First-principles data

- Y4RhSe2S (P2/m): r2SCAN dNN(Y–Rh) 2.73 Å, dNN(Y–S) 2.80 Å, dNN(Y–Se) 2.92 Å
- Ca3PbH2 (Cmcm): r2SCAN dNN(Ca–H) 2.23 Å, dNN(Ca–Pb) 3.33 Å
- Sr2Ag3AuSn4 (P-4m2): r2SCAN dNN(Ag–Sn) 2.70 Å, dNN(Au–Sn) 2.77 Å, dNN(Sr–Sn) 3.55 Å
- NaLa(SeO4)2 (No. 2): r2SCAN dNN(Se–O) 1.64 Å, dNN(La–O) 2.41 Å, dNN(Na–O) 2.42 Å
- EuSbF8 (P21/m): r2SCAN dNN(Sb–F) 1.85 Å, dNN(Eu–F) 2.22 Å
- UZrS4 (No. 12): r²SCAN+rVV10 dNN(Zr–S) 2.55 Å, dNN(U–S) 2.68 Å
- PuZn2P2 (No. 164): r2SCAN dNN(Zn–P) 2.42 Å, dNN(Pu–P) 2.92 Å
- SrPd12 (I4/mmm): r2SCAN nearest-neighbour spacing d(Pd–Pd) 2.62 Å, dNN(Sr–Pd) 3.22 Å
- dolomite-type Mg0.5Cd0.5CO3: r2SCAN dNN(C–O) 1.28 Å, dNN(Mg–O) 2.08 Å, dNN(Cd–O) 2.32 Å
- dolomite-type BaTi(BO3)2 (No. 148): r2SCAN dNN(B–O) 1.37 Å, dNN(Ti–O) 1.95 Å, dNN(Ba–O) 2.79 Å
- Ta4Mo3Cr (No. 123): r2SCAN dNN(Ta–Cr) 2.73 Å, dNN(Ta–Mo) 2.77 Å
- ordered Mo2Sn0.5Ge0.5C (No. 187): r2SCAN dNN(Mo–C) 2.10 Å, dNN(Mo–Ge) 2.65 Å, dNN(Mo–Sn) 2.95 Å
- Tl3Er2SbS6 (C2/m): r²SCAN+rVV10 dNN(Er–S) 2.72 Å, dNN(Sb–S) 2.75 Å, dNN(Tl–S) 3.18 Å
- TlAg3HfTe4 (No. 215): r²SCAN+rVV10 dNN(Hf–Te) 2.71 Å, dNN(Ag–Te) 2.86 Å, dNN(Tl–Te) 3.15 Å
- Cs2PbCdO4 (I-4): r2SCAN dNN(Pb–O) 2.08 Å, dNN(Cd–O) 2.18 Å, dNN(Cs–O) 2.98 Å
- Sc4Pt2Cu (R-3m): r2SCAN dNN(Sc–Pt) 2.78 Å, dNN(Sc–Cu) 2.82 Å
- Nb2NiOsSn2 (I-42d): r2SCAN dNN(Ni–Sn) 2.59 Å, dNN(Nb–Os) 2.63 Å
- Nb14MoPd (No. 123): r2SCAN dNN(Nb–Mo) 2.81 Å, nearest-neighbour spacing d(Nb–Nb) 2.82 Å, dNN(Nb–Pd) 2.86 Å
- SbAsO4 (No. 11): r²SCAN+rVV10 dNN(As–O) 1.67 Å, dNN(Sb–O) 2.00 Å
- Cs3Bi(AsO4)2 (No. 164): r2SCAN dNN(As–O) 1.66 Å, dNN(Bi–O) 2.34 Å, dNN(Cs–O) 2.87 Å
- YAg2Ge2 (No. 139): r2SCAN nearest-neighbour spacing d(Ge–Ge) 2.40 Å, dNN(Ag–Ge) 2.63 Å, dNN(Y–Ge) 3.20 Å
- MgV4O10 (No. 2): r²SCAN+U dNN(V–O) 1.62 Å, dNN(Mg–O) 2.06 Å
- Bi2Mo2O7(TeO3)2 (No. 2): r2SCAN dNN(Mo–O) 1.73 Å, dNN(Te–O) 1.87 Å, dNN(Bi–O) 2.23 Å
- C14H18N4O4S2 (P-1): r²SCAN+rVV10 dNN(H–O) 1.01 Å, dNN(C–H) 1.08 Å, dNN(C–N) 1.16 Å, nearest-neighbour spacing d(C–C) 1.38 Å, dNN(O–S) 1.53 Å